Calculated properties

compound & space group & functional & remark & ΔE relative to the I$\bar{4}$ configuration [meV/atom] \\
\hline
Li2TlGaSe4 & Aem2 & HSE & doubtful: it includes the strain energy of another functional's geometry & 33.58 \\